amorphous 73.9SnO₂·13.6In₂O₃·12.5ZnO by r²SCAN+rVV10 (remark: a learned potential made the glass) → phonon entropy Sph (T = 300 K) 2.48 k_B per atom, energy of zero-point motion 66.0 meV atom⁻¹
amorphous Zr65Ti35 oxide by r²SCAN+rVV10 (remark: a learned potential made the glass) → phonon entropy Sph (T = 300 K) 2.16 k_B per atom, energy of zero-point motion 70.8 meV atom⁻¹
amorphous Hf51Al34Ti15 oxide by r²SCAN+rVV10 (remark: a learned potential made the glass) → phonon entropy Sph (T = 300 K) 2.10 k_B per atom, energy of zero-point motion 76.1 meV atom⁻¹
amorphous 79.5TiO₂-20.5La₂O₃ (mol%) by r²SCAN+rVV10 (remark: a learned potential made the glass) → phonon entropy Sph (T = 300 K) 2.39 k_B per atom, energy of zero-point motion 67.8 meV atom⁻¹
amorphous 76SiO₂·24SrO by r²SCAN+rVV10 (remark: a learned potential made the glass) → phonon entropy Sph (T = 300 K) 2.02 k_B per atom, energy of zero-point motion 94.1 meV atom⁻¹
amorphous Fe69B26W5 by DFT-r2SCAN (remark: a learned potential made the glass) → phonon entropy Sph (T = 300 K) 2.89 k_B per atom, energy of zero-point motion 52.7 meV atom⁻¹
amorphous Ta35La34Hf31 oxide by r²SCAN+rVV10 (remark: a learned potential made the glass) → phonon entropy Sph (T = 300 K) 2.66 k_B per atom, energy of zero-point motion 64.3 meV atom⁻¹
a-Bi₄₀O₆₀ by r²SCAN+rVV10 (remark: a learned potential made the glass) → phonon entropy Sph (T = 300 K) 3.61 k_B per atom, energy of zero-point motion 48.2 meV atom⁻¹